{"compound": "SnZnBaF6", "space_group": "P3, No. 143", "method": "r2SCAN", "mean Ba Bader volume [Å^3]": 22.9, "mean Zn Bader volume [Å^3]": 9.1, "mean Sn Bader volume [Å^3]": 20.2, "mean F Bader volume [Å^3]": 13.8}
{"compound": "CrF3", "space_group": "R-3c", "method": "PBE0", "theoretical minimum vertical gap between the valence and conduction bands [eV]": 6.02}
{"compound": "Sr2Rh5Ge4", "space_group": "Fmmm", "method": "r2SCAN", "V_zz at the Sr nucleus [×10²¹ V/m²]": 4.83, "strontium electric field gradient (EFG) asymmetry parameter": 0.76, "Sr quadrupolar coupling magnitude [MHz]": 35.6, "Sr NQR frequency ν_NQR (highest line) [MHz]": 5.65, "V_zz at the Ge nucleus [×10²¹ V/m²]": -10.4, "germanium electric field gradient (EFG) asymmetry parameter": 0.72}
{"compound": "Al2Ga2InP5", "space_group": "C222, No. 21", "method": "BLYP", "remark": "doubtful: it includes the strain energy of another functional's geometry", "E_f [eV per atom]": -0.6}
{"compound": "Pt2BaO6", "space_group": "P-31m, No. 162", "method": "r2SCAN", "fractional change in magnetic moment per fractional change in volume": 0.33, "incompressibility K [GPa]": 89.7}
{"compound": "SnZn6SSe6", "space_group": "R3m, No. 160", "method": "TM", "theoretical bandgap [eV]": 1.0}
{"compound": "Mg3As2O8", "space_group": "Cmce, No. 64", "measured": "Mg3As2O8 (phase not stated): formation enthalpy -3091.3 kJ/mol, or -2.4646 eV/atom (298 K)", "method": "r2SCAN", "E_f [eV per atom]": -2.2}
{"compound": "ZnLiNaP2O7", "space_group": "C222_1, No. 20", "method": "r2SCAN", "atomic volume [Å^3/atom]": 12}
{"compound": "Sb2C4O5F12", "space_group": "C2/c, No. 15", "method": "r2SCAN+rVV10", "V_zz at the Sb nucleus [×10²¹ V/m²]": -12.2, "antimony electric field gradient (EFG) asymmetry parameter": 0.34, "Sb quadrupolar coupling magnitude [MHz]": 160, "Sb NQR frequency ν_NQR (highest line) [MHz]": 47.1}
{"compound": "Ni2SiO4", "space_group": "Fd-3m", "system": "(100) surface", "method": "HSE06, as a correction to r2SCAN+U+rVV10", "surface IP (HSE06) [eV]": 8.10, "surface hybrid-functional (HSE06) electron affinity at the most stable facet [eV]": 3.16}
{"compound": "Na2BiNpO6", "space_group": "P21/c", "method": "r2SCAN", "effective hole mass parallel to b [m_0]": 1.1, "hole effective mass at 27° from [101] [m_0]": 1.3, "hole effective mass at 9° from [10−1] [m_0]": 3.6}
{"compound": "NiK2Cl4", "space_group": "I4/mmm, No. 139", "method": "AM05", "remark": "doubtful", "atomic volume [Å^3/atom]": 25}